Calculated properties

Within PBEsol, quasi-harmonic to first order, at constant pressure, with the electrons' part, if any, the lanthanum rhodium silicide La2Rh3Si5 (Ibam, no. 72) is found to have a constant-pressure heat capacity at room temperature calculated with PBEsol of 233 J/(mol K).